| compound | symmetry | system | theory | remark | result |
|---|---|---|---|---|---|
| RhFe7N2 | Fm-3m | - | r²SCAN | - | partial DOS of Fe 3d states at E_F per eV and Fe atom 0.65; partial DOS of Rh 4d states at E_F per eV and Rh atom 0.61; partial DOS of N 2p states at E_F per eV and N atom 0.11 |
| GaMg2CuS4 | I-42m | - | r²SCAN | - | band gap pressure coefficient 74.8 meV/GPa; calculated band-gap deformation potential dE_g/d ln V -5.24 eV; calculated a_V (lowest direct gap) -5.24 eV; incompressibility K 70.1 GPa |
| Ta2NbPt | P4/mmm | - | HSE | - | cell volume per atom 17.0 A^3/atom |
| wurtzite ZnO | P63mc | Li_Zn-Ga_Zn pair | r²SCAN | - | lowest energy found at a separation of 4.56 Å relative to the nearest-neighbor pair (charge state 0) 0.16 eV |
| Al3MnY2 | P63/mmc | - | r²SCAN | metallic, and in good metals electrons carry most of the heat | bulk/shear modulus ratio 1.23; longitudinal sound velocity 6.17 km s⁻¹; transverse acoustic velocity 3.86 km s⁻¹; average sound velocity 4.25 km s⁻¹; Debye characteristic temperature 465 K; minimum lattice thermal conductivity κ_min 1.0 W m⁻¹ K⁻¹ |
| MgAg2SrF6 | P21/c | electrons in the conduction band | r2SCAN+SOC | - | thermopower at 900 K for a doping level of 1e+18 cm⁻³ -552 uV/K; thermopower at 900 K for a doping level of 1e+19 cm⁻³ -355 uV/K; thermopower at 900 K for a doping level of 1e+20 cm⁻³ -170 uV/K |
| Sc0.4O0.6 glass | - | C_O, site-to-site average | HSE | this method failed its lab check; a learned potential made the glass; often metastable | acceptor level (-/0) above E_v 3.52 eV; acceptor level (-/0) below E_c 1.97 eV |
| Zn2SiO4-II | - | absolute temperature 300 K | r²SCAN | - | phononic part of the thermal conductivity for heat flow along the crystallographic a axis 10 W m⁻¹ K⁻¹; LTC along the b-axis 10 W m⁻¹ K⁻¹; lattice part of the thermal conductivity along c 11 W m⁻¹ K⁻¹ |